1. ScHfTaO6 [P4_2nm], temp. 600 K: DFT-r2SCAN phonon frequency at 50% of cumulative κ_lat (grain size 100 nm) 89 cm⁻¹, phonon frequency at 90% of cumulative κ_lat (grain size 100 nm) 262 cm⁻¹
2. Ca3ZnCoO6 [C2/c]: r2SCAN+U Co a-axis RMS displacement at 298 K 0.055 Å, rms vibrational amplitude of Co in the b direction at 298 K 0.057 Å, root mean square atomic displacement (Co, ∥ c, 298 K) 0.055 Å, O a-axis RMS displacement at 298 K 0.080 Å, rms vibrational amplitude of O in the b direction at 298 K 0.081 Å, root mean square atomic displacement (O, ∥ c, 298 K) 0.082 Å
3. beta-strontium cyanamide, H_i, under the most favorable growth conditions for the defect: r2SCAN with HSE06 band edges charge-state +1 formation energy (EF at the VB maximum) -0.39 eV, charge-state 0 formation energy (EF at the VB maximum) 2.83 eV, charge-state -1 formation energy (EF at the VB maximum) 4.69 eV
4. Sr4(CN2)N2 (101) surface [Pnma], terminated by Sr over N, N (out of CN), Sr, C (out of CN) and 2 N, from the bulk band edges: DFT-r2SCAN surface ionization energy 2.21 eV
5. Li3VSe2S2 [Cmm2]: r2SCAN+rVV10 density of states effective mass for electrons 3.4 m0, effective density of states for electrons at T = 300 K 1.6e+20 cm^-3, energy separation between the two lowest conduction bands 0.00 eV, effective hole mass 2.0 m0, effective hole mass for density of states calculations 3.3 m0, effective valence band density of states (300 K) 1.5e+20 cm^-3
6. Sr2CoCuSn4 [Amm2]: DFT-r2SCAN stiffness matrix element C11 109 GPa, stiffness matrix element C12 30.9 GPa, stiffness matrix element C13 41.1 GPa, stiffness matrix element C22 81.7 GPa, stiffness matrix element C23 30.9 GPa, stiffness matrix element C33 103 GPa
7. Fm-3m Pt(111) on Pm-3m HoRh(100), fit 4: r2SCAN+rVV10 work of separation 4.84 J/m², minimum distance across the interface d_min 2.68 Å, contact potential difference (CPD) 2.23 eV
8. Y5Ag3 [P4/mmm]: DFT-r2SCAN plasma energy ħω_p 3.06 eV, root-mean-square Fermi velocity 3.99 ×10⁵ m/s, ρ0λ product 22.6 ×10⁻¹⁶ Ω m², ωp,min 1.09 eV, maximum Drude plasma frequency 3.66 eV, ρλ product along the best axis 15.8 ×10⁻¹⁶ Ω m²
9. Tl3Hf/amorphous Al2O3 stack: DFT-r2SCAN (remark: a learned potential made the glass; this method failed a lab check: effective work function on HfO₂) metal gate effective work function 4.05 eV
10. amorphous O0.6364La0.1818Si0.1818, Ba_La, arithmetic mean over sites: DFT-HSE06 (remark: this method missed its lab check; a learned potential made the glass) vertical transition level (0 → -1) relative to the valence band maximum 3.05 eV, vertical defect level below Ec, charge state 0 to -1 2.83 eV
11. Ti5Ni7 [P-3m1]: DFT-r2SCAN orbital-resolved DOS at EF for Ti 3d (eV⁻¹ per Ti atom) 0.99, orbital-resolved DOS at EF for Ni 3d (eV⁻¹ per Ni atom) 0.51
12. TiCr2AlC2 (chromium titanium aluminum carbide) [P6_3/mmc], uniaxially strained by -2% along [0001]: DFT-r2SCAN density of states within about 0.4 eV of the Fermi energy 0.507 states/eV per atom, degree of spin polarisation around EF 33.74 %, largest on-site spin moment 1.623 μ_B
13. Sr3ScRhO6 [R-3c], temp. 600 K: DFT-r2SCAN median mean free path of heat carriers 9.5 nm, median group speed of heat-conducting phonon modes 3.2 km s⁻¹, median phonon scattering time for heat-carrying modes 3.0 ps
14. LaF3 [P63cm]: DFT-r2SCAN number of electrons in occupied 5d states per La atom 0.9, centre of gravity of the occupied La 5d states with respect to the top of the valence band -2.16 eV, number of electrons in occupied 4f states per La atom 0.2, centre of gravity of the occupied La 4f states with respect to the top of the valence band -1.39 eV, number of electrons in occupied 2p states per F atom 5.5, centre of gravity of the occupied F 2p states with respect to the top of the valence band -1.32 eV
15. Ta4WMn (001) surface [P4/mmm], terminated by Ta over W: DFT-r2SCAN electron work function 4.09 eV
16. CrZrF6 [I4/mmm]: DFT-HSE06 calculated min. direct gap 3.83 eV
17. La4SiTe2Se [P2/m]: r2SCAN+rVV10 imaginary part of the interband dielectric function at 3 eV 6.2, imaginary part of the interband dielectric function at 5 eV 9.0
18. LaCuSe2 [P2_1/c]: DFT-r2SCAN average Bader charge of La 1.83 e, average Bader charge of Cu 0.34 e, average Bader charge of Se -1.08 e
19. TlTi5Se8 (100) surface [C2/m], terminated by Se over Ti: DFT-r2SCAN electron work function 4.55 eV
20. Li5TlO4 [P4_2/nmc]: DFT-r2SCAN B/G 1.76, longitudinal speed of sound 5.51 km s⁻¹, shear-wave speed cs 3.14 km s⁻¹, Debye velocity 3.48 km s⁻¹, T_Debye 478 K, lower limit of lattice thermal conductivity 1.4 W/(m K)
21. MgHfO3 (magnesium hafnate) [P4mm]: DFT-r2SCAN mean atomic volume 13.5 Å3/atom
22. TlCdCrF6 [Imma]: r2SCAN+U c-axis hole mass mh,c 5.7 m0, hole eff. mass (b direction) 6.4 m0, m*h,a 11 m0
23. TiZn [P4/mmm]: DFT-r2SCAN mean atomic volume 15.4 Å3/atom
24. Zn3Se2S [Cc]: r2SCAN+rVV10 dominant facet family's share of the equilibrium crystal shape (ECS) area 33 %, equilibrium crystal shape (ECS) sphericity Ψ 0.905